First-principles data

According to r²SCAN+U, MnPb2SiO6 in No. 4 has a net moment per formula unit of 0.00 μB.

At the PBE level, HfRb2S3 in No. 12 shows a net magnetic moment of 0.00 μB/formula unit.

According to r2SCAN, Bi2Sc5Sb2 in No. 64 has a magnetic moment of 2.78 μB/formula unit.

At the r²SCAN+rVV10 level, Rb2RhS2 in Immm shows a total magnetization per formula unit of 0.00 μB.

According to r2SCAN, 21R hexagonal perovskite Mn5Ca2Ba7O20 has a total magnetic moment per formula unit of 0.00 μB.

According to r2SCAN, Pt3La2P in No. 166 has a magnetic moment of 0.00 μB/formula unit.

At the HSE06 level, Gd3CaSe4 in No. 65 (remark: not the ground state) shows a magnetic moment per formula unit of 21.91 μB.

According to r²SCAN+U+rVV10, CrTlCl3 in No. 15 has a net magnetic moment of 0.00 μB per formula unit.

At the optB86b-vdW level, MoW17TaS35 in No. 8 (remark: the magnetic order is undecided) shows a net magnetic moment of 1.00 μB per formula unit.

According to r2SCAN, SnLa2F8 in No. 166 has a magnetic moment of 0.00 μB/formula unit.

According to PBEsol, CuCo in No. 221 (remark: another spin order may be lower) has a net moment of 1.45 μB/formula unit.

At the LDA level, InTiF6 in No. 148 (remark: doubtful: it relaxed to a cell whose proportions differ from the given one's by over 8%) shows a net moment of 0.00 μB/formula unit.

At the r²SCAN+rVV10 level, Mg4Ca2AsP3 in No. 164 shows a magnetic moment per formula unit of 0.00 μB.

According to r²SCAN+rVV10, NaCs2BAs2 in No. 12 has a net moment per formula unit of 0.00 μB.

According to r²SCAN+rVV10, WMoCl4F2 in Cm has a net moment of 0.00 μB/formula unit.

According to r2SCAN, AlCaLiF6 in No. 182 has a magnetic moment per formula unit of 0.00 μB.